{"compound": "NbTaC2", "space_group": "P4mm", "method": "PET-OMAD-S (machine-learned potential)", "unit cell volume (12 atoms) [Å³]": 131.8}
{"compound": "Cd5HgS4Te2", "space_group": "P3m1", "method": "MACE-MPA-0 (machine-learned potential)", "unit cell volume (Z = 1) [Å³]": 356.2}
{"compound": "CdTh(PO4)2", "space_group": "P-1", "method": "r2SCAN meta-GGA", "unit cell volume [Å³]": 283.9, "number of atoms in the cell": 24, "volume per atom [Å³]": 11.83}
{"compound": "N10Zr9", "space_group": "P6_3/mmc", "method": "r2SCAN meta-GGA", "unit cell volume [Å³]": 464.4, "number of atoms in the cell": 38}
{"compound": "KLiNaP", "space_group": "P-3m1", "method": "r2SCAN meta-GGA", "unit cell volume [Å³]": 190.3, "number of atoms in the cell": 8}
{"compound": "VPd2Au", "space_group": "P4/mmm", "method": "vdW-DF-C09", "unit cell volume (4 atoms) [Å³]": 59.07}
{"compound": "MgZn2S3", "space_group": "Imm2", "method": "GGA-PBEsol", "unit cell volume [Å³]": 243.8, "number of atoms in the cell": 12}
{"compound": "AgAl3Cu3", "space_group": "R3m", "method": "vdW-DF2", "unit cell volume (hexagonal axes, Z = 3) [Å³]": 330.4, "volume per atom [Å³]": 15.73}
{"compound": "V2WTiO8", "space_group": "Pm", "method": "GGA-PBEsol", "unit cell volume (Z = 1) [Å³]": 123.9, "volume per atom [Å³]": 10.32}
{"compound": "Cu2GeHgSe2Te2", "space_group": "Amm2", "method": "r2SCAN meta-GGA", "unit cell volume [Å³]": 829.8, "number of formula units Z": 4}
{"compound": "Mo3Nb2Ta", "space_group": "P4mm", "method": "r2SCAN meta-GGA", "unit cell volume [Å³]": 100.1, "number of atoms in the cell": 6}
{"compound": "Nb2CH2", "space_group": "P-3m1", "method": "r2SCAN meta-GGA", "unit cell volume [Å³]": 46.45, "number of atoms in the cell": 5}
{"compound": "PbSnTe2", "space_group": "R3m", "method": "HSE06 hybrid DFT", "unit cell volume (hexagonal axes) [Å³]": 418.5, "number of formula units Z": 3}
{"compound": "LiSr2AgP2", "space_group": "Amm2", "method": "r2SCAN meta-GGA", "unit cell volume (48 atoms) [Å³]": 1094}
{"compound": "As2GeO7", "space_group": "P6_3/m", "method": "GGA-PBEsol", "unit cell volume [Å³]": 276.2, "number of formula units Z": 2, "volume per atom [Å³]": 13.81}
{"compound": "cadmium polonide", "space_group": "F-43m", "method": "GGA-PBEsol", "unit cell volume (8 atoms) [Å³]": 299.1}
{"compound": "Cl3InNa", "space_group": "P2_1", "method": "r2SCAN meta-GGA", "unit cell volume [Å³]": 514.4, "number of formula units Z": 4}
{"compound": "AsN4Sc2Ta", "space_group": "P-6m2", "method": "GGA-PBE", "unit cell volume [Å³]": 90.90, "number of formula units Z": 1}
{"compound": "Ca3Sr3Zn2", "space_group": "Pmma", "method": "GGA-PBEsol", "unit cell volume [Å³]": 568.4, "number of formula units Z": 2, "volume per atom [Å³]": 35.52}
{"compound": "C4Ge3Ti", "space_group": "P3m1", "method": "PET-OMat-S (machine-learned potential)", "unit cell volume [Å³]": 100.2, "number of formula units Z": 1}
{"compound": "FeMnPt4Ti2", "space_group": "Cmmm", "method": "BEEF-vdW", "unit cell volume (16 atoms) [Å³]": 239.2}
{"compound": "O6S2Si", "space_group": "P2_1/c", "method": "SevenNet-l3i5 (machine-learned potential)", "unit cell volume (Z = 2) [Å³]": 234.5}
{"compound": "Ru5Rh", "space_group": "C2/m", "method": "r2SCAN meta-GGA", "unit cell volume [Å³]": 324.6, "number of atoms in the cell": 24}
{"compound": "zinc telluride", "method": "GGA-PBE", "unit cell volume [Å³]": 234.7, "number of formula units Z": 4}